DFT results

## 4H-silicon carbide, K incorporated on the Si sublattice (K_Si), Wyckoff position 2a (0, 0, 0)
DD-RSH-CAM results
PL band width W(300 K) for hole capture by the -1 state: 0.33 eV

## zirconium molybdate (ZrMo₂O₈) [C2/m, no. 12], Cl incorporated on the O sublattice (Cl_O), Wyckoff site 4i, x = 0.39, y = 0, z = 0.63
HSE06 results
PL band width W(300 K) for hole capture by the 0 state: 0.75 eV

## ScInO₃ [R3̄, no. 148], In monovacancy (V_In)
r2SCAN with HSE06 band edges results
remark: further charges may be stable
emission bandwidth at 300 K for electron capture by a center of charge -2: 0.70 eV

## BaCaMgSbP [Cmc2₁, no. 36], Ni incorporated on the Mg sublattice (Ni_Mg)
r2SCAN+rVV10 with HSE06 band edges results
PL band width W(300 K) for hole capture by the -1 state: 0.23 eV

## Li8TaNb7O24 [R3], Ti on Ta's site
r2SCAN with HSE06 band edges results
remark: further charges may be stable
emission bandwidth at 300 K for electron capture by a center of charge 0: 0.71 eV

## CuNb3O8 (copper niobium oxide) [P2_1/c], Dy replacing Cu
r2SCAN with HSE06 band edges results
remark: further charges may be stable
PL band width W(300 K) for hole capture by the +1 state: 0.39 eV

## Na3Cd2AsO6 [C2/m], Li on Cd's site
r2SCAN with HSE06 band edges results
remark: further charges may be stable
emission bandwidth at 300 K for electron capture by a center of charge 0: 0.63 eV

## zinc-blende gallium arsenide [F4̄3m, no. 216], interstitial Ru atom (Ruᵢ)
r2SCAN with HSE06 band edges results
emission bandwidth at 300 K for electron capture by a center of charge +2: 0.22 eV

## Tm₄O₄(BO₃)Cl [P2₁/c, no. 14], Zr incorporated on the Tm sublattice (Zr_Tm), 4e site (0.07, 0.62, 0.41)
r2SCAN with HSE06 band edges results
PL band width W(300 K) for hole capture by the 0 state: 0.69 eV

## NaBa₃TaO₆ [R3̄c, no. 167], N incorporated on the O sublattice (N_O)
r2SCAN with HSE06 band edges results
remark: further charges may be stable
emission bandwidth at 300 K for electron capture by a center of charge 0: 0.65 eV

## Hf₃GeO₈ [I4̄2m, no. 121], Tb incorporated on the Hf sublattice (Tb_Hf), Wyckoff position 2a (0, 0, 0)
r2SCAN with HSE06 band edges results
emission bandwidth at 300 K for electron capture by a center of charge 0: 0.65 eV

## Na₂UO₂(P₂O₇) [Pna2₁, no. 33], N incorporated on the O sublattice (N_O), Wyckoff position 4a (0.04, 0.53, 0.78)
r2SCAN with HSE06 band edges results
emission bandwidth at 300 K for electron capture by a center of charge 0: 0.77 eV